Calculated properties

According to r²SCAN+rVV10, SnRbSe2S (space group P-1, triclinic) (evaluated at temperature T = 300 K) has a lattice thermal conductivity of 0.69 W/mK, a lattice thermal conductivity κl in the absence of isotopic disorder of 0.69 W/mK, a lattice thermal conductivity of a polycrystal with 100 nm grains of 0.58 W/mK, a phonon thermal diffusivity Dph of 0.52 mm²/s, a CV per unit volume of 1.31 MJ/(m³ K) and a heat-capacity-weighted anharmonic linewidth-to-frequency ratio in percent of 4.9.
At the r²SCAN+rVV10 level, SnGeTe2 (space group R3m, rhombohedral) (evaluated at temperature T = 300 K) shows a lattice thermal conductivity of 2.3 W/mK, a lattice thermal conductivity κl in the absence of isotopic disorder of 2.3 W/mK, a lattice thermal conductivity of a polycrystal with 100 nm grains of 1.7 W/mK, a phonon thermal diffusivity Dph of 1.7 mm²/s, a CV per unit volume of 1.30 MJ/(m³ K) and a heat-capacity-weighted anharmonic linewidth-to-frequency ratio in percent of 1.4.
According to r²SCAN, Mo2C (space group Pbcn) (at 600 K) (remark: metallic, and in good metals electrons carry most of the heat; by r2SCAN, their part is 22 W/(m K) at 300 K; the lattice part leaves out scattering by electrons, so may be too high) has a κ_lat (a axis) of 10 W/mK, a b-axis lattice thermal conductivity of 11 W/mK and a κL along c of 12 W/mK.
At the r²SCAN+rVV10 level, Pt2Se3S (space group P-3m1, trigonal) (evaluated at temperature T = 600 K) shows a κ_lat (a axis) of 23 W/mK, a b-axis lattice thermal conductivity of 23 W/mK and a κL along c of 1.5 W/mK.
According to r²SCAN, HfGd2O5 (space group Pnma, orthorhombic) (evaluated at temperature T = 600 K) has a κ_lat (a axis) of 2.4 W/mK, a b-axis lattice thermal conductivity of 4.6 W/mK and a κL along c of 2.6 W/mK.
According to r²SCAN, TbPO4 (space group I41/amd) (at 300 K) has a κ_lat (a axis) of 14 W/mK, a b-axis lattice thermal conductivity of 14 W/mK and a κL along c of 19 W/mK.
At the r²SCAN level, SrAl2P4O14 (space group P-1, triclinic) (evaluated at temperature T = 600 K) shows a lattice thermal conductivity of 2.5 W/mK, a lattice thermal conductivity κl in the absence of isotopic disorder of 2.5 W/mK, a lattice thermal conductivity of a polycrystal with 100 nm grains of 2.4 W/mK, a phonon thermal diffusivity Dph of 0.83 mm²/s, a CV per unit volume of 3.07 MJ/(m³ K) and a heat-capacity-weighted anharmonic linewidth-to-frequency ratio in percent of 3.2.
According to r²SCAN, NbCa3N3 (space group Cmcm, orthorhombic) (evaluated at temperature T = 600 K) has a κ_lat (a axis) of 2.7 W/mK, a b-axis lattice thermal conductivity of 3.2 W/mK and a κL along c of 3.6 W/mK.